Calculated properties

KFeO2 [Pbca] | PBE0 | cell volume (Z = 16): 1009 Å³ | volume per atom: 15.76 Å³
wurtzite GaN [P63mc] | PET-MAD-S 1.6 (machine-learned potential) | unit cell volume: 45.48 Å³ | number of formula units Z: 2
LaScTa2S8 [Cm] | MACE-MPA-0 (machine-learned potential) | cell volume V (24 atoms): 582.6 Å³ | volume per atom: 24.28 Å³
AuC2N3 [Cmcm] | rVV10 | volume of the conventional unit cell (24 atoms): 340.3 Å³
Au2CuTiTe4 [I-42m] | PBEsol | unit-cell volume: 452.3 Å³ | number of formula units Z: 2 | volume per atom: 28.27 Å³
Hf2Ti2C3N [R3m] | PET-OMAD-S (machine-learned potential) | volume of the unit cell (hexagonal axes): 262.2 Å³ | number of atoms in the cell: 24
CaMg5Ga2 [C2/m] | PBEsol | unit cell volume: 361.7 Å³ | number of atoms in the cell: 16 | volume per atom: 22.61 Å³
Bi2TeS5 [Cmcm] | r2SCAN+rVV10 | cell volume: 974.1 Å³ | number of atoms in the cell: 32